According to a learned potential, quasi-harmonic to first order, on a structure that the potential relaxed and DFT didn't, rhombohedral praseodymium aluminate has a mean linear thermal expansion at 300 K by a learned potential of 7.8 10⁻⁶/K, a mean linear thermal expansion from 300 to 1000 K by a learned potential of 9.4 10⁻⁶/K, a mean Grüneisen parameter at 300 K by a learned potential of 1.63, a thermal pressure coefficient at 300 K by a learned potential of 4.75 MPa/K, a thermal expansion along a at 300 K by a learned potential of 5.5 10⁻⁶/K and a thermal expansion along b at 300 K by a learned potential of 5.5 10⁻⁶/K.
At the a learned potential, quasi-harmonic to first order, on a structure that the potential relaxed and DFT didn't level, yttrium monocarbide [Pnma] shows a mean linear thermal expansion at 300 K by a learned potential of 8.7 10⁻⁶/K, a mean linear thermal expansion from 300 to 1000 K by a learned potential of 9.7 10⁻⁶/K, a mean Grüneisen parameter at 300 K by a learned potential of 1.49, a thermal pressure coefficient at 300 K by a learned potential of 3.26 MPa/K, a thermal expansion along a at 300 K by a learned potential of 7.3 10⁻⁶/K and a thermal expansion along b at 300 K by a learned potential of 6.6 10⁻⁶/K.
At the a learned potential, quasi-harmonic to first order, on a structure that the potential relaxed and DFT didn't level, SmTaO4 [P2/c] shows a mean linear thermal expansion at 300 K by a learned potential of 7.0 10⁻⁶/K, a mean linear thermal expansion from 300 to 1000 K by a learned potential of 8.1 10⁻⁶/K, a mean Grüneisen parameter at 300 K by a learned potential of 1.28 and a thermal pressure coefficient at 300 K by a learned potential of 3.18 MPa/K.
At the PET-OMAD, quasi-harmonic to first order (on a structure that the potential relaxed and DFT didn't) level, Heusler ScNi2Sn shows a mean linear thermal expansion at 300 K by a learned potential of 15.1 10⁻⁶/K, a mean linear thermal expansion from 300 to 1000 K by a learned potential of 15.6 10⁻⁶/K, a mean Grüneisen parameter at 300 K by a learned potential of 2.24, a thermal expansion along a at 300 K by a learned potential of 15.1 10⁻⁶/K, a thermal expansion along b at 300 K by a learned potential of 15.1 10⁻⁶/K and a thermal expansion along c at 300 K by a learned potential of 15.1 10⁻⁶/K.
According to PET-OMAD, quasi-harmonic to first order (on a structure that the potential relaxed and DFT didn't), Pd3Hg2S2 [R-3m] has a mean linear thermal expansion at 300 K by a learned potential of 15.2 10⁻⁶/K, a thermal expansion along a at 300 K by a learned potential of 12.3 10⁻⁶/K, a thermal expansion along b at 300 K by a learned potential of 12.3 10⁻⁶/K and a thermal expansion along c at 300 K by a learned potential of 20.8 10⁻⁶/K.
According to PET-OMat, quasi-harmonic to first order (on a structure that the potential relaxed and DFT didn't), LiHo2In [Fm-3m] has a mean linear thermal expansion at 300 K by a learned potential of 12.4 10⁻⁶/K, a mean linear thermal expansion from 300 to 1000 K by a learned potential of 12.8 10⁻⁶/K, a mean Grüneisen parameter at 300 K by a learned potential of 1.12, a thermal expansion along a at 300 K by a learned potential of 12.4 10⁻⁶/K, a thermal expansion along b at 300 K by a learned potential of 12.4 10⁻⁶/K and a thermal expansion along c at 300 K by a learned potential of 12.4 10⁻⁶/K.
According to PET-OMAD, quasi-harmonic to first order (on a structure that the potential relaxed and DFT didn't), ZrPtGe [F-43m] has a mean linear thermal expansion at 300 K by a learned potential of 7.1 10⁻⁶/K, a mean linear thermal expansion from 300 to 1000 K by a learned potential of 7.4 10⁻⁶/K, a mean Grüneisen parameter at 300 K by a learned potential of 1.58, a thermal expansion along a at 300 K by a learned potential of 7.1 10⁻⁶/K, a thermal expansion along b at 300 K by a learned potential of 7.1 10⁻⁶/K and a thermal expansion along c at 300 K by a learned potential of 7.1 10⁻⁶/K.
According to PET-OMAD, quasi-harmonic to first order (on a structure that the potential relaxed and DFT didn't), HfNb4SnC4 [R-3m] has a mean linear thermal expansion at 300 K by a learned potential of 6.8 10⁻⁶/K, a thermal expansion along a at 300 K by a learned potential of 7.1 10⁻⁶/K, a thermal expansion along b at 300 K by a learned potential of 7.1 10⁻⁶/K and a thermal expansion along c at 300 K by a learned potential of 6.3 10⁻⁶/K.